Simulation summary

We ran SevenNet-l3i5 (machine-learned potential) on FeNiCu (P3m1) and found that its unit-cell volume is 32.84 Å³ and its number of atoms in the cell is 3.
When tetragonal Mo2N is calculated with MS2, the unit-cell volume (12 atoms) is 142.2 Å³.
We ran r2SCAN meta-GGA on inverse Heusler Fe2CoSi (F-43m) and found that its unit-cell volume (16 atoms) is 172.4 Å³.
When Sc3VIr12 (Im-3m) is calculated with SOGGA, the unit-cell volume (Z = 2) is 460.9 Å³.
When V2Cr3Ru (#166) is calculated with r2SCAN meta-GGA, the unit-cell volume (hexagonal axes) is 231.6 Å³ and the number of atoms in the cell is 18.
When LaCd2SbO6 (R-3) is calculated with r2SCAN meta-GGA, the unit-cell volume (hexagonal axes, Z = 3) is 444.3 Å³.
We ran DFT (PBE) on Ti2PdNiSi2 (P21/m) and found that its unit-cell volume is 169.0 Å³, its number of atoms in the cell is 12 and its volume per atom is 14.08 Å³.
We ran PBE+D3(BJ) on W2S3Se (#10) and found that its unit-cell volume is 216.0 Å³ and its number of formula units Z is 2.
When Ta4RhFe3 (#123) is calculated with r2SCAN+rVV10, the unit-cell volume (8 atoms) is 117.8 Å³ and the volume per atom is 14.72 Å³.
When Sc5ZrAs6 (#12) is calculated with r2SCAN meta-GGA, the unit-cell volume is 490.1 Å³ and the number of atoms in the cell is 24.
When Li4Ag3 (#139) is calculated with PET-OMAD-S (machine-learned potential), the unit-cell volume is 215.2 Å³ and the number of atoms in the cell is 14.
When Sc2ZrO (#65) is calculated with r2SCAN meta-GGA, the unit-cell volume is 141.0 Å³ and the number of atoms in the cell is 8.
We ran MACE-MPA-0 (machine-learned potential) on GaAlP2 (P3m1) and found that its unit-cell volume (4 atoms) is 83.76 Å³.
When In4GeO8 (C2/m) is calculated with SevenNet-l3i5+D3(BJ) (machine-learned potential), the unit-cell volume (Z = 2) is 355.2 Å³.
We ran r2SCAN meta-GGA on AlNb2W3 (#123) and found that its unit-cell volume (Z = 1) is 98.41 Å³.
We ran r2SCAN+rVV10 on rock-salt InTe and found that its unit-cell volume is 237.2 Å³, its number of atoms in the cell is 8 and its volume per atom is 29.65 Å³.
When WTa5 (#10) is calculated with DFT (PBEsol), the unit-cell volume is 103.7 Å³ and the number of atoms in the cell is 6.
When Li2AgF6 (#113) is calculated with SevenNet-0 (machine-learned potential), the unit-cell volume is 224.7 Å³, the number of atoms in the cell is 18 and the volume per atom is 12.48 Å³.
We ran TM on Ta2W2Nb (#107) and found that its unit-cell volume is 169.3 Å³, its number of formula units Z is 2 and its volume per atom is 16.93 Å³.
We ran r2SCAN meta-GGA on UAs2 (#129) and found that its unit-cell volume (Z = 2) is 130.9 Å³.
When Sc2PbSnO6 (#146) is calculated with DFT (PBEsol), the unit-cell volume (hexagonal axes) is 389.2 Å³, the number of formula units Z is 3 and the volume per atom is 12.97 Å³.
We ran HSE06 hybrid DFT on ZrPb2 (#63) and found that its unit-cell volume (12 atoms) is 300.8 Å³.
We ran r2SCAN+rVV10 on CuNiS4 (#14) and found that its unit-cell volume is 185.2 Å³ and its number of atoms in the cell is 12.
When ilmenite-type MgGeO3 (R-3) is calculated with rigid-ion Morse (force field), the unit-cell volume (hexagonal axes, Z = 6) is 297.8 Å³.